Simulation summary

1. BaCaTi2O6 (I4mm): r2SCANh (remark: without LO-TO splitting) highest zone-center phonon 839 cm-1
2. MgCd3S4 (No. 160), -1.5% biaxial strain in the (10-10) plane: PBEsol (remark: without LO-TO splitting) highest zone-center phonon 367 cm-1
3. CuNiAuO4 (No. 74): r2SCAN+U (remark: without LO-TO splitting) highest zone-center phonon 572 cm-1
4. Ca3AuN (No. 221): PBEsol (remark: without LO-TO splitting) highest zone-center phonon 325 cm-1